Calculated properties

Rb3TmY2O6 (space group C2/m)
functional: r²SCAN
electrons per atom (filled shells, Rb 4p): 5.9
band centre from the valence band top (filled shells, Rb 4p): -9.98 eV
electrons per atom (filled shells, Tm 5d): 1.3
band centre from the valence band top (filled shells, Tm 5d): -1.58 eV
electrons per atom (filled shells, Y 4d): 1.2
band centre from the valence band top (filled shells, Y 4d): -1.57 eV

Cu3Se2Cl (space group Cc)
functional: r²SCAN
electrons per atom (filled shells, Cu 3d): 9.6
band centre from the Fermi level (filled shells, Cu 3d): -2.21 eV
electrons per atom (filled shells, Se 4p): 4.8
band centre from the Fermi level (filled shells, Se 4p): -3.22 eV
electrons per atom (filled shells, Cl 3p): 5.6
band centre from the Fermi level (filled shells, Cl 3p): -4.83 eV